DFT results

When the (001) face of LiTbO$_2$ in #62 (Li termination above a half layer of O, O and Tb) is calculated with r2SCAN, the E$_{surf}$ is 1.16 J/m2.
When the (110) face of Ta$_6$S in #15 is calculated with r2SCAN, the E$_{surf}$ is 2.22 J/m2.
When the (112) face of MgCuZn in #74 is calculated with r2SCAN, the E$_{surf}$ is 1.40 J/m2.
When the (110) surface of ZrTi4Sn3O16 in Pc is calculated with r2SCAN, the E$_{surf}$ is 1.40 J/m2.
When the (0001) face of NiCoMnMo$_4$B$_7$N$_7$S$_8$Cl$_6$ in #143 is calculated with r2SCAN+rVV10, the E$_{surf}$ is 0.12 J/m2.
When the (110) face of TaMn$_4$Al$_3$ in #123 (thickness t = 10.6 Å) is calculated with HISS (remark: doubtful: it includes the strain energy of another functional's geometry), the E$_{surf}$ is 1.70 J/m2.
When the (023) face of Ti$_3$PtN in #63 is calculated with r2SCAN, the E$_{surf}$ is 2.30 J/m2.
We ran r2SCAN+rVV10 on the (010) face of AlSI in #29 and found that its E$_{surf}$ is 0.10 J/m2.